Computed values

[r²SCAN] Lu₂TeS₂ [Immm, no. 71] (remark: without LO-TO splitting): highest zone-center phonon frequency = 323 cm⁻¹
[r²SCAN] La2Mn3O9 [Cmmm]: density = 6.06 g/cm³, cohesive energy = 5.70 eV/atom
[r²SCAN+U] CoCrO(PO₄) [C2/c, no. 15]: volume = 11 Å³ per atom
[PBE+D3(BJ)] GeSSe [P3m1, no. 156]: lowest optical phonon at the zone centre (negative if imaginary) = 139.6 cm⁻¹
[revPBE+D3(BJ)] cubic ZnS: mean electron effective mass = 0.18 electron masses [experiment: electron mass = 0.34 m_e (cubic)]
[PET-OMAD-S (machine-learned potential)] InGaAlP₃ [P3m1, no. 156]: shear modulus (Hill average) = 36.42 GPa, Young's modulus (Hill average) = 93.89 GPa, elastic constant C11 = 128.7 GPa, elastic constant C12 = 49.32 GPa, elastic constant C13 = 41.30 GPa, elastic constant C33 = 146.0 GPa
[r²SCAN+rVV10] CsK2Ag3P2 [R-3m]: net magnetic moment = 0.0 μB per atom
[r²SCAN] LuBi₂AuO₄ [P4/mmm, no. 123]: density = 10.78 g/cm³, energy above competing phases = 55 meV/atom, cohesive energy = 4.78 eV/atom
[r²SCAN] Li₄FeSb₂ [P4₂22, no. 93]: formation energy = -0.4 eV per atom
[r²SCAN+U+rVV10] MnBr2 [P-31m]: net magnetic moment = 0.6 μB per atom
[GGA-PBEsol] SrPd₃Ga₂ [P6/mmm, no. 191]: volume = 18 Å³ per atom
[r²SCAN+rVV10] Rb₂CaSnPo₄ [P2/m, no. 10]: volume = 40 Å³ per atom